First-principles data

Al8Ti3Ta in Cm
functional: PET-OMat-S (machine-learned potential)
unit cell volume: 383.4 Å³
number of formula units Z: 2

FeB-type TiSi in Pnma
functional: PET-MAD-S 1.6 (machine-learned potential)
unit cell volume: 118.6 Å³
number of atoms in the cell: 8
volume per atom: 14.82 Å³

NiFe in R-3m
functional: DFT-PBE
unit cell volume (hexagonal axes, 6 atoms): 67.94 Å³

CsCu2I3 in Cmcm
functional: DFT-PBE
unit cell volume (24 atoms): 929.3 Å³

NpLi2Cs2S4 in C2/m
functional: r²SCAN+rVV10
unit cell volume (18 atoms): 463.9 Å³
volume per atom: 25.77 Å³

SnTi3C4 in P-43m
functional: GFN1-xTB (tight binding)
unit cell volume: 96.91 Å³
number of formula units Z: 1
volume per atom: 12.11 Å³

MgZnSi2O6 in R3
functional: MACE-MPA-0 (machine-learned potential)
unit cell volume (hexagonal axes): 275.4 Å³
number of formula units Z: 3

chalcopyrite-ordered GaInAs2
functional: r²SCANh
unit cell volume (16 atoms): 404.0 Å³
volume per atom: 25.25 Å³

PdNa4Se2S in Immm
functional: optB86b-vdW
unit cell volume: 353.9 Å³
number of formula units Z: 2
volume per atom: 22.12 Å³

ZnCdSe2 in P-4m2
functional: DFT-PBEsol
unit cell volume: 100.4 Å³
number of formula units Z: 1

cubic GeS in Fm-3m
functional: rSCAN
unit cell volume (8 atoms): 156.0 Å³

B1 ZnS
functional: PET-MAD-S 1.6 (machine-learned potential)
unit cell volume: 129.6 Å³
number of formula units Z: 4

Y4SiTe2Se in P2/m
functional: r²SCAN+rVV10
unit cell volume (8 atoms): 213.7 Å³
volume per atom: 26.71 Å³

GaAlS2Se in Cm
functional: PET-OMat-S (machine-learned potential)
unit cell volume: 236.4 Å³
number of atoms in the cell: 10

Al2AuNi in P3m1
functional: EAM (force field)
remark: doubtful: it relaxed to a cell whose proportions differ from the given one's by over 8%
unit cell volume: 62.65 Å³
number of formula units Z: 1

InTe in R3m
functional: r²SCAN+D3(BJ)
unit cell volume (hexagonal axes): 431.7 Å³
number of atoms in the cell: 12
volume per atom: 35.97 Å³

Fe2AlB2 in Cmmm
functional: DFT-PBEsol
unit cell volume (Z = 2): 88.80 Å³
volume per atom: 8.880 Å³

Ti5Pt3 in P-4m2
functional: PET-OMat-S (machine-learned potential)
unit cell volume (Z = 1): 126.3 Å³

monoclinic NiNaO2
functional: HSE06+D3
unit cell volume (8 atoms): 75.36 Å³

BiIn3Pt4Sr2 in P-4m2
functional: DFT-r2SCAN
unit cell volume: 240.0 Å³
number of atoms in the cell: 10

Pm2CeCs3S6 in C2/m
functional: r²SCAN+rVV10
unit cell volume: 737.8 Å³
number of formula units Z: 2

NbW4 in I4/m
functional: DFT-HSE06
unit cell volume: 161.4 Å³
number of atoms in the cell: 10

RhIrCa2N2 in Pmmm
functional: DFT-PBEsol
unit cell volume: 93.93 Å³
number of formula units Z: 1
volume per atom: 15.66 Å³

Sr5Al2Sb6 in Pnma
functional: r²SCAN+rVV10
unit cell volume: 1687 Å³
number of atoms in the cell: 52
volume per atom: 32.44 Å³

Sn7Ge6Si3 in Pm
functional: DFT-PBEsol
unit cell volume: 431.7 Å³
number of atoms in the cell: 16
volume per atom: 26.98 Å³

SbCl4F in I-4
functional: r²SCAN+D4
unit cell volume (48 atoms): 1303 Å³

AlZr3 in I4/mmm
functional: DFT-r2SCAN
unit cell volume (8 atoms): 169.4 Å³
volume per atom: 21.18 Å³

AlCu2 in I4/mmm
functional: LAK
unit cell volume: 76.74 Å³
number of atoms in the cell: 6

V2MoO6 in P42/mnm
functional: r²SCAN+U
unit cell volume (18 atoms): 187.0 Å³
volume per atom: 10.39 Å³

HfNF in Fmmm
functional: r²SCAN+rVV10
unit cell volume (24 atoms): 317.5 Å³

Ti2ZrCa3O9 in P4/mmm
functional: MACE-MPA-0 (machine-learned potential)
unit cell volume: 190.8 Å³
number of atoms in the cell: 15

marcasite-type RuP2 in Pnnm
functional: DFT-r2SCAN
unit cell volume (6 atoms): 87.48 Å³